Pb6SiS8 [F-43m] / r²SCAN / unit-cell volume (60 atoms) 2043 Å³
hexagonal zinc tungsten nitride (ZnWN2) [No. 186] / GGA-PBEsol / unit-cell volume 83.58 Å³ / number of formula units Z 2
rhombohedral Ni2P2S3Se3 [No. 146] / rev-vdW-DF2 / unit-cell volume (hexagonal axes) 584.6 Å³ / number of formula units Z 3 / volume per atom 19.49 Å³
hexagonal Ti-Pt-Pd-Ga compound Ti2PtPdGa2 [No. 187] / GGA-PBEsol / unit-cell volume 89.17 Å³ / number of formula units Z 1 / volume per atom 14.86 Å³
tetragonal Pt-Ag-Ga compound Pt2AgGa [No. 123] / DFT-LDA / unit-cell volume 58.63 Å³ / number of formula units Z 1
trigonal lead beryllium zinc telluride (PbBeZn2Te4) [No. 156] / GGA-PBEsol / unit-cell volume 238.2 Å³ / number of atoms in the cell 8
monoclinic Mg-Cd compound Mg2Cd [No. 15] / r²SCAN / unit-cell volume (12 atoms) 256.6 Å³ / volume per atom 21.39 Å³
LaAg2Ga2 [I4/mmm] / PET-OMat-S (machine-learned potential) / unit-cell volume (Z = 2) 215.5 Å³
rhombohedral Ag6TeS6 [No. 166] / HSE / unit-cell volume (hexagonal axes) 833.5 Å³ / number of atoms in the cell 39
trigonal barium iridium rhodium oxide (BaIrRhO6) [No. 162] / r²SCAN / unit-cell volume 269.5 Å³ / number of atoms in the cell 18
monoclinic Si2HCl5 [No. 14] / r²SCAN+D3(BJ) / unit-cell volume (32 atoms) 835.8 Å³
hexagonal zirconium aluminum germanide (Zr6AlGe) [No. 187] / r²SCAN / unit-cell volume 500.4 Å³ / number of formula units Z 3 / volume per atom 20.85 Å³
tetragonal Lu-Au compound LuAu2 [No. 139] / GGA-PBE / unit-cell volume 122.2 Å³ / number of formula units Z 2
orthorhombic ordered AgIn0.5Ga0.5O2 [No. 51] / r²SCAN / unit-cell volume 213.4 Å³ / number of atoms in the cell 16 / volume per atom 13.34 Å³
orthorhombic scandium indium telluride (ScIn2Te4) [No. 74] / r²SCAN / unit-cell volume (Z = 4) 945.0 Å³ / volume per atom 33.75 Å³
olivine-type MgAl2S4 / HSEsol / unit-cell volume (28 atoms) 525.6 Å³